DFT results

At the GGA-PBEsol level, GaFe2P in P2_1, no. 4 (remark: another spin order may be lower) shows a magnetic moment per formula unit of 2.03 μB.

At the r²SCANh level, InBa2KO4 in I-42m, no. 121 shows a magnetic moment per formula unit of 0.00 μB.

At the HSE level, H2InFeO4 in Pm, no. 6 shows a total magnetic moment of 0.00 μB per formula unit.

At the HSE level, Zn2NiCo in P4/mmm, no. 123 (remark: other calculations of this phase find no net moment) shows a magnetic moment per formula unit of 1.57 μB.

At the r²SCAN level, Sn3CdNi3Nb2 in C222, no. 21 shows a net magnetisation per formula unit of 0.00 μ_B.

According to HSE06+D3, ScHfC2N5 in P-1, no. 2 has a net magnetic moment of 0.00 μB/formula unit.

According to r²SCAN, ZnIr2W in P4/mmm, no. 123 has a total magnetic moment of 0.00 μB/formula unit.

At the r²SCAN level, Re6Ac4O19 in I23, no. 197 shows a magnetic moment of 0.00 μB/formula unit.

According to r²SCAN, V4Ge2N in Pbam, no. 55 has a total magnetic moment of 0.00 μB per formula unit.

According to r²SCAN+rVV10, AlIrFe6 in R-3m, no. 166 (remark: another spin order may be lower) has a magnetic moment of 17.04 μB per formula unit.

At the r²SCAN+U level, Li5VP2O8F2 in P2_1/c, no. 14 shows a total spin moment per formula unit of 0.00 μB.

At the GGA-PBEsol level, VPd2Ge in I4/mmm (remark: not the ground state) shows a magnetic moment per formula unit of 1.21 μB.

At the r²SCAN level, Nb4CN4 in I4/m shows a total spin moment of 0.00 μB/formula unit.

According to HSE, Ra4Bi2O in I4/mmm has a total spin moment of 0.00 μB per formula unit.

At the BEEF-vdW level, RhLi4O4 in I4/m, no. 87 (remark: another spin order may be lower) shows a magnetic moment of 3.00 μB/formula unit.

According to GGA-PBE, Ni12YB6 in R-3m, no. 166 has a total spin moment per formula unit of 0.00 μB.

At the r²SCAN level, GaSiTe in R-3m, no. 166 shows a total spin moment per formula unit of 0.00 μB.

According to r²SCAN+rVV10, GaIn2AgTe3Se2 in P1, no. 1 has a net magnetic moment of 0.00 μB/formula unit.

According to r²SCAN, NiHf2N in Cmcm, no. 63 has a total magnetic moment of 0.00 μB per formula unit.

At the rev-vdW-DF2 level, Bi3Y4Te in R-3m, no. 166 shows a net magnetisation per formula unit of 0.00 μ_B.

According to r²SCAN, Ba2OsGaO6 in Fm-3m (remark: not the ground state) has a total magnetic moment of 3.0 μB/formula unit.

At the B3PW91 level, NiMgC2O6 in R-3, no. 148 shows a magnetic moment of 2.0 μB/formula unit.

At the r²SCAN+U level, Tutton's salt K2Fe(SO4)2·6H2O shows a net moment per formula unit of 4.00 μB.

At the r²SCAN level, MoScC2 in Cmcm, no. 63 shows a magnetic moment of 0.00 μB per formula unit.